[rSCAN] Y-Zn-Al compound Y4ZnAl3 in P4/mmm, tetragonal: density of states within about 0.2 eV of the Fermi energy = 0.442 states/eV per atom
[r2SCAN with HSE06 band edges] Ag2Al2SeS3 in C2, Al vacancy: relaxation energy E_rel (hole capture, initial charge -2) = 0.13 eV, photoluminescence linewidth at 300 K for recombination of a valence-band hole with the defect in charge state -2 = 0.19 eV
[MACE-MPA-0 (machine-learned potential)] mercury zinc sulfide HgZn3S4 in Cm, monoclinic, at p = 2 GPa: lowest Γ-point phonon frequency excluding acoustic modes (imaginary reported as negative) = 35.04 cm⁻¹
[r²SCAN] Ba-Ca-La-Cu compound BaCa2LaCu in P4/mmm, tetragonal: bulk elastic modulus = 23 GPa
[HSE06] thallium manganese chromium iodide TlMnCrI6 in P312, trigonal: largest unsigned sphere-projected magnetic moment among manganese sites = 4.61 Bohr magnetons, largest unsigned sphere-projected magnetic moment among chromium sites = 3.22 Bohr magnetons
[r2SCAN+rVV10] C8H10N4O4S in P-1, triclinic: average partial charge on carbon by Bader partitioning = 0.33 e, average partial charge on hydrogen by Bader partitioning = 0.37 e, average partial charge on oxygen by Bader partitioning = -0.87 e, average partial charge on nitrogen by Bader partitioning = -0.68 e, average partial charge on sulfur by Bader partitioning = -0.17 e
[r²SCAN] Mg-Rh-Pt compound Mg6RhPt in C2/m, monoclinic, neutral magnesium-on-rhodium antisite (MgRh), 32-atom cell, μ_i = μ_i(pure element) (remark: doubtful: it includes the strain energy of another functional's geometry): formation energy E_f = 1.25 eV
[r2SCAN+rVV10] cubic CdSe(110) with a KCl(100) overlayer, lattice match 2: W_sep = 0.197 J/m2, d_min (film–substrate) = 2.73 Å, interfacial dipole energy = -0.837 eV
[SevenNet-0 (machine-learned potential)] ScCoNiGe2 in I-4m2: G_H = 26.38 GPa, Young's modulus E in the Hill approximation = 74.24 GPa, second-order elastic constant C11 = 152.9 GPa, second-order elastic constant C12 = 110.3 GPa, second-order elastic constant C13 = 127.0 GPa, second-order elastic constant C33 = 180.6 GPa
[r²SCAN] Na2PtC2 in P-3m1: electron Fröhlich coupling constant = 0.490, polaronic binding energy of a conduction electron = 12 meV, electron-polaron mass m_pol = 0.17 m_0, hole Fröhlich parameter α_h = 1.28, h⁺ polaron binding energy = 34 meV, polaron mass for holes = 0.78 m_0
[PBEsol] Hf2Sn in I4/mcm: lowest Γ-point phonon frequency excluding acoustic modes (imaginary reported as negative) = 34.49 cm⁻¹, phonon-limited basal-plane resistivity at 300 K = 53.04 micro-ohm cm, phonon resistivity ρ_ph parallel to c at T = 300 K = 27.41 micro-ohm cm, e-ph coupling constant = 0.479, electron mean free path at 300 K = 6.819 nm
[HSE06] potassium nickel cobalt chloride KNiCoCl6 in P312, trigonal: calculated min. direct gap = 3.30 eV
[r2SCAN+U shifted to the HSE06 gap] Li3NiOF3 in P4/mmm: E_onset (direct absorption, α = 1/μm) = 5.02 eV, calculated absorption edge offset above E_g = 0.41 eV, E_onset (direct absorption, α = 10/μm) = 5.26 eV, absorption coefficient at 589 nm from direct transitions = 0.00 per μm, theoretical maximum power conversion efficiency of a 0.5 μm thick solar cell from direct absorption = 0.0 %
[optB86b-vdW] pyrite-type SiN2: electron effective mass m* = 0.67 m_0
[HSE06+D3(BJ)] As1 Co1 O4 in C2/m, monoclinic, at p = 6 GPa (remark: without LO-TO splitting): highest optical phonon frequency at Γ = 753 cm⁻¹
[PBEsol] indium gallium aluminum arsenide In2GaAlAs4 in P3m1, trigonal, using the In2GaAlP4 cell parameters: second-order elastic constant C33 = 176.3 GPa, second-order elastic constant C44 = 20.68 GPa, ν_VRH = 0.381, v_L (polycrystal) = 4.843 km/s, transverse sound velocity v_t of the polycrystalline aggregate = 2.121 km/s, θ_D from the mean sound velocity = 251.6 K
[r2SCAN+U shifted to the HSE06 gap] RaLaCo2O5 in C2/m: refractive index extrapolated to infinite wavelength = 2.22, optical permittivity ε_opt = 4.91, refractive index n (λ = 589 nm) = 2.36, optical birefringence (λ → ∞) = 0.156, birefringence at 589 nm = 0.237, E_onset (direct absorption, α = 1/μm) = 2.76 eV
[vdW-DF2] magnesium zinc oxide Mg3ZnO4 in Pmmm, orthorhombic, (001) biaxial strain, ε = +1.2%: calculated direct band gap = 3.066 eV
[r²SCAN] FeB-type TiSi, dilute Zr dopant (remark: it replaces Ti; with a chemical potential of -1.54 eV for the replaced atom): solution energy E_sol (elemental solute reference) = -1.59 eV
[r²SCAN] Pb3Zn3WO6(PO4)2 in P321: frequency of the most intense Raman mode = 808 cm⁻¹, integrated intensity of the strongest Raman line as a percentage of the total = 20, Raman efficiency of the strongest peak = 120 ×10⁻⁹ per cm per sr, total Raman efficiency S_tot = 610 ×10⁻⁹ per cm per sr, directionally averaged high-frequency permittivity = 4.02
[r²SCAN] Ta-Mo-Pd compound Ta6MoPd in I4/mmm, tetragonal: ΔE_f = -0.14 eV atom⁻¹
[r²SCAN] FeIr2Al4 in R-3m: closest Ir–Al contact distance = 2.48 Å, closest Fe–Al contact distance = 2.57 Å
[HSE06 + spin-orbit coupling] fcc ScH3, holes: thermoelectric power (TEP) at 900 K with doping of 1e+18 per cubic centimetre = -17 μV K⁻¹, thermoelectric power (TEP) at 900 K with doping of 1e+19 per cubic centimetre = -17 μV K⁻¹, thermoelectric power (TEP) at 900 K with doping of 1e+20 per cubic centimetre = -16 μV K⁻¹, thermoelectric power (TEP) at 900 K with doping of 1e+21 per cubic centimetre = -4 μV K⁻¹
[evGW0@PBEsol] potassium lithium fluoride KLi2F3 in Immm, orthorhombic, +1.6% biaxial strain parallel to (010), zero out-of-plane strain: calculated direct band gap = 11.54 eV
[r²SCAN] La-Ir-Pt-Al compound LaIrPtAl2 in P4/nmm, tetragonal, (001) surface, outermost layer half a layer of La, subsurface Al and, on the other side, outermost layer half a layer of La, subsurface Pt: mean E_surf = 1.57 J/m2, isotropic part of the mean tensile surface stress = 1.3 N/m
[r2SCAN0] B2 PdIn: Debye temperature T_D = 259 K
[CCSD(T) embedded in RPA+] SiO2, Na migration by the interstitial mechanism, α-quartz, charge +1 (remark: this method missed its lab check): [0 0 1] migration barrier = 0.12 eV
[r2SCAN + spin-orbit coupling] F1 S1 Sr1 in Cmce, orthorhombic: SOC-corrected r2SCAN band gap = 2.00 eV
[evGW0@r2SCAN] strontium lead telluride Sr3PbTe4 in P4/mmm, tetragonal, neutral strontium interstitial (Sr_i), 32-atom simulation cell: calculated width of the largest electronic gap close to E_F = 1.333 eV, calculated electronic gap between occupied and empty levels = 1.333 eV
[r²SCAN] Zn5Ga8Al in I-4: number of electrons in occupied 3p states per Al atom = 1.9, mean energy of the filled aluminum 3p states measured from the Fermi level = -4.37 eV
[r²SCAN] KFeRhS3 in P21/m: calculated min. direct gap = 0.62 eV
[PBEsol] Zr-Pt-Pd-Ga compound Zr2PtPdGa2 in P-6m2, hexagonal: atomic volume = 16.7 Å3/atom